DFT results

[r2SCAN with HSE06 band edges] Cu2GaBS4 (I-4), interstitial H: trap level Et − Ev (+1/-1) = 1.16 eV, trap depth Ec − Et (+1/-1) = 1.92 eV
[DD-RSH-CAM] rock-salt RbH (Fm-3m), interstitial Cu (remark: further charges may be stable): trap level Et − Ev (+3/+2) = 0.35 eV, trap depth Ec − Et (+3/+2) = 5.39 eV, trap level Et − Ev (+2/+1) = 2.16 eV, trap depth Ec − Et (+2/+1) = 3.57 eV, trap level Et − Ev (+1/-1) = 5.00 eV, trap depth Ec − Et (+1/-1) = 0.73 eV
[hybrid DFT (HSE06)] Cd3ZnO4 (Pmn21), Al on Zn's site (remark: further charges may be stable): trap level Et − Ev (+1/0) = 1.29 eV, donor ionization energy (+1/0) = 0.01 eV
[hybrid DFT (HSE06)] Al₂GaSb₃ (Cc), antimony-on-aluminum antisite defect (Sb_Al), Wyckoff site 4a, x = 0.0, y = 0.42, z = 1.0: trap level Et − Ev (-1/-2) = 1.58 eV, trap depth Ec − Et (-1/-2) = 0.00 eV
[hybrid DFT (HSE06)] hafnium(IV) iodide (C2/c), niobium-for-hafnium substitution (Nb_Hf) (remark: further charges may be stable): trap level Et − Ev (+1/0) = 0.77 eV, donor ionization energy (+1/0) = 2.09 eV, acceptor ionization energy (0/-1) = 1.89 eV, trap depth Ec − Et (0/-1) = 0.97 eV
[r2SCAN with HSE06 band edges] Na2CuH3 (Cmce), H vacancy, site 8f at 0 0.16 0.95 (remark: further charges may be stable): trap level Et − Ev (+1/0) = 1.75 eV, donor ionization energy (+1/0) = 1.90 eV, acceptor ionization energy (0/-1) = 2.58 eV, trap depth Ec − Et (0/-1) = 1.06 eV
[r2SCAN+rVV10 with HSE06 band edges] O₇STe₂ (Pmn2₁), chlorine-for-oxygen substitution (Cl_O), Wyckoff site 2a, x = 0, y = 0.71, z = 0.67 (remark: The perfect crystal gains by a distortion that a defect or a carrier set off in another calculation, so it is probably unstable at 0 K, and these numbers are for the undistorted form): trap level Et − Ev (+1/-1) = 2.78 eV, trap depth Ec − Et (+1/-1) = 1.67 eV
[r2SCAN+rVV10 with HSE06 band edges] C3H3InO6 (P63), F on O's site, site 6c at 0.02 0.58 0.76: trap level Et − Ev (+1/0) = 3.82 eV, donor ionization energy (+1/0) = 2.98 eV, acceptor ionization energy (0/-1) = 3.90 eV, trap depth Ec − Et (0/-1) = 2.90 eV
[r2SCAN+rVV10 with HSE06 band edges] In₃Sc₃Se₈Zr (R3̄m), nitrogen-for-selenium substitution (N_Se), site multiplicity 18, Wyckoff letter h, frac. coords 0.17 0.83 0.57: acceptor ionization energy (0/-1) = 0.00 eV, trap depth Ec − Et (0/-1) = 0.29 eV
[hybrid DFT (HSE06)] Sr4Se3S (R-3m), N on S's site: acceptor ionization energy (0/-1) = 1.54 eV, trap depth Ec − Et (0/-1) = 1.55 eV
[hybrid DFT (HSE06)] amorphous InGaZnO4, interstitial Ni, mean over sites (remark: this method failed its lab check; a learned potential made the glass): trap level Et − Ev (+3/+2) = 0.65 eV, trap depth Ec − Et (+3/+2) = 2.04 eV
[r2SCAN with HSE06 band edges] cesium tetrafluoroantimonate(III) (Pbam), strontium-for-cesium substitution (Sr_Cs), site multiplicity 4, Wyckoff letter h, frac. coords 0.14 0.76 0.5: trap level Et − Ev (+1/0) = 3.16 eV, donor ionization energy (+1/0) = 2.68 eV